First-principles data

DFT (r2SCAN) predicts that orthorhombic Mg₂PaN₃ (Immm, #71) has a mean Bader atomic volume of magnesium of 5.2 Å3, a mean Bader atomic volume of protactinium of 15.7 Å3 and a mean Bader atomic volume of nitrogen of 16.3 Å3.